DFT results

Calculations on monoclinic AgCl$_{8}$Fe$_{2}$ (C2/m) with r2SCAN+U+rVV10 yield a largest spin moment within a sphere of 3.83 μB.
Calculations on trigonal BaO$_{8}$PtV$_{2}$ (P-3) (temp. 600 K) with r²SCAN yield a frequency below which heat is carried (50%) of 50 cm-1 and a frequency below which heat is carried (90%) of 483 cm-1.
With r2SCAN+rVV10, we obtain for triclinic C$_{12}$H$_{12}$N$_{6}$O$_{4}$ (P-1) an electron density of states mass of 2.7 m_e, an effective density of conduction states at 300 K of 1.1e+20 per cm³, a distance to the next conduction band of 1.14 eV, a hole mass of 12 m_e, a hole density of states mass of 11 m_e and an effective density of valence states at 300 K of 9.7e+20 per cm³.
With r²SCAN, we obtain for orthorhombic B$_{4}$Mn$_{2}$W (Immm) a vibrational free energy (50 K) of 82 meV/atom, a vibrational free energy (100 K) of 81 meV/atom, a vibrational free energy (200 K) of 75 meV/atom, a vibrational free energy (298 K) of 63 meV/atom, a vibrational free energy (600 K) of -6 meV/atom and a vibrational free energy (1000 K) of -152 meV/atom.
With r2SCAN + SOC, we obtain for mobile electrons in rhombohedral BiScSe$_{3}$ (R3m) (remark: The undoped crystal's own electrons and holes change the coefficient by 10 μV/K or more up to 10¹⁸ per cm³ at 600 K and up to 10¹⁹ at 900 K, and the second set's often at heavier doping and lower temperature too. Those values hang on the gap, and on giving electrons and holes the same relaxation time. r2SCAN usually makes a gap too narrow. HSE06 gives these bands a gap of 0.65 eV) a Seebeck coefficient at 900 K (doping 1e+18 per cm³) of -42 μV/K, a Seebeck coefficient at 900 K (doping 1e+19 per cm³) of -317 μV/K, a Seebeck coefficient at 900 K (doping 1e+20 per cm³) of -185 μV/K and a Seebeck coefficient at 900 K (doping 1e+21 per cm³) of -55 μV/K.
With r2SCAN+U, we obtain for axinite-(Fe) (Al$_{2}$BCa$_{2}$FeHO$_{16}$Si$_{4}$) a bulk over shear modulus of 1.75, a longitudinal sound speed of 8.09 km/s, a transverse sound speed of 4.61 km/s, a mean sound speed of 5.12 km/s, a Debye temperature of 696 K and a minimum lattice thermal conductivity of 2.0 W/(m K).
As measured, PtS2 (P-3m1) has a cohesive energy of 4.25 eV per atom (heats of formation), a density of 7.66 g/cm³ (298 K) and a formation enthalpy of -26.64 kcal/mol (298 K). Calculations on orthorhombic PtS$_{2}$ (Pnma) with r²SCAN yield an energy above hull of 86 meV/atom, a cohesive energy of 4.23 eV/atom, a density of 7.69 g/cm³ and a formation energy with spin-orbit coupling of -0.367 eV/atom.
With r2SCAN+rVV10, we obtain for I41md NbP(001) on P3121 GeO2(01-11), fit 2 a shortest distance across of 2.13 Å.
Calculations on the (211) surface of Ga2Se3 (I41md) (ending in half a plane of Ga over Se, Se (out of 3 Se) and Se and, on the other side, ending in 2 Se (out of 3 Se) over Ga, half a plane of Ga and Se) with r2SCAN+rVV10 yield a mean surface energy of 0.43 J/m² and a mean tensile surface stress averaged over directions of 0.1 N/m.
Calculations on tetragonal In$_{3}$NaP$_{2}$Se$_{2}$ (P-4m2) with PBEsol yield a hole mass (harmonic mean over directions) of 0.298 m_e, a shear modulus (Hill average) of 10.63 GPa, a Young's modulus (Hill average) of 29.49 GPa, an elastic constant C11 of 81.51 GPa and an elastic constant C12 of 17.36 GPa.
With r²SCAN, we obtain for Ba3VO6 (Cmc21) an effective density of valence states at 300 K of 3.2e+20 per cm³, a distance to the next valence band of its spin of 0.08 eV and a distance to the valence top of the other spin of 0.46 eV.
With r²SCAN, we obtain for tetragonal Au$_{2}$Ge$_{3}$La (I4/mmm) an electrons per atom (filled shells, Ge 4s) of 1.5, a band centre from the Fermi level (filled shells, Ge 4s) of -8.86 eV, an electrons per atom (filled shells, Ge 4p) of 2.8 and a band centre from the Fermi level (filled shells, Ge 4p) of -3.59 eV.
With HSE06 + SOC, we obtain for orthorhombic Ag$_{2}$O$_{2}$Pd (Immm) a undoped Seebeck coefficient with scattering by density of states (600 K) of -814 μV/K and a undoped Seebeck coefficient with scattering by density of states (900 K) of -574 μV/K.
Calculations on Ba$_{\mathrm{Sn}}$ in tetragonal As$_{22}$Ba$_{13}$Si$_{6}$Sn$_{8}$ (I-42m) (under the most favorable growth conditions for the defect) with r2SCAN+rVV10 with HSE06 band edges yield a formation energy with Fermi level at valence band top (charge +2) of 1.36 eV and a formation energy with Fermi level at valence band top (charge 0) of 0.93 eV.
Calculations on tetragonal Ca$_{2}$GaPt$_{4}$Sn$_{3}$ (P-4m2) with r²SCAN yield a mean Bader basin volume (Ca) of 14.6 Å³, a mean Bader basin volume (Pt) of 26.8 Å³, a mean Bader basin volume (Ga) of 16.0 Å³ and a mean Bader basin volume (Sn) of 20.6 Å³.
With r²SCAN, we obtain for trigonal LaLi$_{2}$NaP$_{2}$ (P-3m1) (temp. 300 K) a median free path (heat carriers) of 30 nm, a median speed (heat carriers) of 2.9 km/s and a median lifetime (heat carriers) of 9.4 ps.